compound  space group  system  method  remark  result  experimental value
monoclinic Fe2Se3S  Pm, monoclinic  -  r²SCAN  -  atomic volume 15.7 Å3/atom  -
orthorhombic PbCd4Se5  Imm2, orthorhombic  -4.5% uniaxial strain along [001]  GGA-PBEsol  -  E_strain 2.950 meV per atom; uniaxial stress (tension positive) -0.600 GPa  -
MgMoO4  Cmcm  electrons  r2SCAN+SOC  The electrons are so heavy that they may hop rather than move in bands, which the calculation assumes  Seebeck coefficient (1e+18 cm⁻³ doping, 300 K) -829 μV K⁻¹; Seebeck coefficient (1e+19 cm⁻³ doping, 300 K) -630 μV K⁻¹; Seebeck coefficient (1e+20 cm⁻³ doping, 300 K) -432 μV K⁻¹; Seebeck coefficient (1e+21 cm⁻³ doping, 300 K) -235 μV K⁻¹  -
Ni6GeTe2  I4mm  -  r²SCAN  -  modulus of elasticity in shear 46.2 GPa; Young modulus 123 GPa; Poisson's ratio (μ) 0.33; ρ 8.72 g/cm^3; bulk modulus 122 GPa  -
molybdenite (molybdenum disulphide)  P63/mmc, hexagonal  nearest-neighbor P_S–Re_Mo pair  HSE  shallow levels aren't counted  only stable charge state 0 e  -
tetragonal CH5B9Br5Cs  P4/nmm, tetragonal  -  HSE  -  calculated band gap of the monolayer 4.69 eV  -
orthorhombic calcium stannate (CaSnO3)  Pnma, orthorhombic  -  Boltzmann equation in r2SCAN  -  fraction of the phonon thermal conductivity carried by interband tunneling at 300 K (r2SCAN BTE) 7.89 %; κL anisotropy (max/min) at 300 K from the r²SCAN phonon BTE 1.08; lowest directional κL at 300 K (r2SCAN, phonon BTE) 6.55 W/m-K; r2SCAN BTE mode-averaged phonon linewidth normalized by frequency at 300 K 1.96 %; directionally averaged lattice thermal conductivity κL at 300 K from the r2SCAN phonon BTE 6.83 W/m-K; average lattice thermal conductivity at 300 K for a grain size of 20 nm (r2SCAN) 3.23 W/m-K  thermal conductivity = 0.03 W/(cm K) (337.4 K, specimen density 5.08 g/cm3, 0.57% water absorption, second run)
triclinic C12H8Cl3NO2S  P-1, triclinic  -  HSE  -  calculated bandgap energy 4.73 eV  -
O3-NaScO2  -  -  GGA-PBEsol  -  photon energy at which the absorption coefficient reaches 10 μm⁻¹ 4.694 eV; R(589 nm) 12.37 %; real part of the complex refractive index at 589 nm 2.085; Im(ñ) at 589 nm 0.000; real part of the complex refractive index at 193 nm 2.343; Im(ñ) at 193 nm 0.876  -
orthorhombic Pt3In2Ge  Cmcm, orthorhombic  -  r²SCAN  -  closest Pt–Ge contact distance 2.53 Å; closest Pt–In contact distance 2.78 Å  -
orthorhombic ScBr2I  Cmcm, orthorhombic  -  r²SCAN  -  lowest ω_opt(Γ) (< 0 if imaginary) 22.14 cm^-1; relative permittivity εr (electronic contribution, averaged over directions) 4.138; directionally averaged long-wavelength refractive index 2.034  -
tetragonal Li2AlGaTe4  I-4, tetragonal  -  DFT-LDA  -  effective mass of electrons 0.46 mₑ  -
EuIBr  Pnma  at 300 K  r2SCAN+rVV10  -  phononic part of the thermal conductivity for heat flow along the crystallographic a axis 0.87 W/m-K; κph ∥ b 0.83 W/m-K; κph ∥ c 0.79 W/m-K  -
orthorhombic Li2FeCrO4  Imma, orthorhombic  -  r2SCAN+U  -  largest site-resolved magnetic moment 3.97 μB; magnetization 0.33 T; ferromagnetic stabilization energy relative to the lowest competing magnetic order -46 meV per magnetic atom  -
triclinic PbZnBP2O9  P-1, triclinic  -  r²SCAN  -  atomic volume 12.1 Å3/atom  -
trigonal Rb2CuVBr6  P-3m1, trigonal  -  r²SCAN  -  magnon band width 12 meV  -
monoclinic Cs4HBr2F  P2/m, monoclinic  -  r2SCAN+rVV10  -  effective mass of electrons 0.67 mₑ  -
hexagonal Na2Ba6Ru2V2O17  P63/mmc, hexagonal  -  r2SCAN shifted to the HSE06 gap  -  n⊥c (λ = 589 nm) 2.11; n (E ∥ c, λ = 589 nm) 2.20  -
rhombohedral Ba3Sc4O9  R-3, rhombohedral  hole-type charge carriers  HSE06+SOC  -  Seebeck coefficient (1e+18 cm⁻³ doping, 900 K) 807 μV K⁻¹; Seebeck coefficient (1e+19 cm⁻³ doping, 900 K) 609 μV K⁻¹; Seebeck coefficient (1e+20 cm⁻³ doping, 900 K) 412 μV K⁻¹; Seebeck coefficient (1e+21 cm⁻³ doping, 900 K) 228 μV K⁻¹  -
cubic HfMnIrSn  F-43m, cubic  -  SCAN  -  atomic volume 15.8 Å3/atom  -
orthorhombic HfIn2  Cmcm, orthorhombic  -  r²SCAN  -  In–In nearest-neighbor distance 2.97 Å; closest Hf–In contact distance 3.02 Å  -
Pn-3m Ag2O(110) on P42/mnm SnO2(100)  -  -  r2SCAN+rVV10  -  ideal work of separation 1.33 J m⁻²; d_min (film–substrate) 2.09 Å; interface dipole -2.49 eV  -
orthorhombic Li3AlGeO5  Pna21, orthorhombic  -  HSE  -  electronic contribution to the dielectric constant 2.70; optical refractive index 1.64; birefringence Δn 0.021; sub-gap reflectivity R 0.059; optical polarizability 8.91 Å³ per formula unit  -
monoclinic Li2MgCdHfO5  C2, monoclinic  -  DD-r2SCANH with spin-orbit coupling  -  calculated bandgap energy 6.06 eV  -